With DFT (PBEsol), we obtain for GaSb3N3As [P3m1] a cell volume of 149.3 Å³ and a number of atoms in the cell of 8.

With HSE06 hybrid DFT, we obtain for Ga3Ru [P42/mnm] a cell volume (16 atoms) of 280.1 Å³.

With PET-OMat-S (machine-learned potential), we obtain for ferroelectric orthorhombic hafnium dioxide a cell volume of 135.0 Å³, a number of atoms in the cell of 12 and a volume per atom of 11.25 Å³.

Calculations on PbCsI2Br perovskite [P4/mmm] with r2SCAN meta-GGA yield a cell volume of 240.1 Å³ and a number of formula units Z of 1.

Calculations on Ga2Cu2ZrY [P-6m2] with PET-MAD-S 1.6 (machine-learned potential) yield a cell volume of 107.0 Å³ and a number of formula units Z of 1.

With DFT (PBE), we obtain for RbWF7 [R3m] a cell volume (hexagonal axes) of 832.4 Å³, a number of atoms in the cell of 27 and a volume per atom of 30.83 Å³.

With MS0, we obtain for Al2Zr3Sc [P-4m2] a cell volume of 129.2 Å³, a number of atoms in the cell of 6 and a volume per atom of 21.53 Å³.

Calculations on K3SeS2 [P-62m] with r2SCAN+rVV10 yield a cell volume of 374.8 Å³ and a number of atoms in the cell of 12.

Calculations on Ta2HfUC4 [P63/mmc] with r2SCAN meta-GGA yield a cell volume (Z = 2) of 196.3 Å³.

Calculations on Cu2ZnGeSe4 [I-4] with SevenNet-l3i5 (machine-learned potential) yield a cell volume (Z = 2) of 360.7 Å³.

With MACE-MPA-0 (machine-learned potential), we obtain for SnCdPbS3 [P3m1] a cell volume (6 atoms) of 145.1 Å³ and a volume per atom of 24.19 Å³.

Calculations on Ti2U [Fd-3m] with SevenNet-l3i5 (machine-learned potential) yield a cell volume of 482.3 Å³ and a number of atoms in the cell of 24.